Simulation summary

Ti4NiIr3 [I4/mmm] was studied in DFT (r2SCAN), where its density of states at the Fermi level with spin-orbit coupling equals 1.05 per eV per atom and its cohesive energy per atom with spin-orbit coupling (SOC) equals 6.08 eV/atom. Ag3PSe4 [Pmn21] was studied in DFT (r2SCAN), where its energy separation between the two highest valence bands equals 0.00 eV. Sn$_{0.57}$In$_{0.43}$O$_{1.78}$ glass was studied in r2SCAN+rVV10 (remark: a learned potential made the glass), where its mass density equals 6.646 g cm⁻³, its elastic modulus (E) equals 119.797 GPa, its average cation CN equals 5.734, its average nearest-neighbor bond length equals 2.101 Å and its formation energy E$_{f}$ equals -1.763 eV/atom. Li$_{9}$B$_{6}$As [P6$_{3}$/mcm] was studied in hybrid DFT (HSE06), where its theoretical band gap equals 0.00 eV.